Computed values

ThPt2Zn4 (P4_2/mnm, No. 136)
functional: r2SCAN
shear modulus G: 25 GPa
modulus of elasticity: 70 GPa

Pnnm RuP2(010)/I-42d CuInS2(103) heterointerface
functional: r2SCAN+rVV10 with HSE06 band edges
valence band step from CuInS2 to RuP2: -0.414 eV
conduction band step from CuInS2 to RuP2: -0.557 eV

LaAuTe2 (Pm)
functional: r2SCAN+rVV10 shifted to the HSE06 gap
refractive index along the a axis at 589 nm: 3.70
RI at 589 nm (along b): 4.36
index of refraction at 589 nm for light polarized perpendicular to the ab-plane: 4.61

BaCuIn3 (I4mm, No. 107)
functional: r2SCAN
g(E_F): 0.40 per eV per atom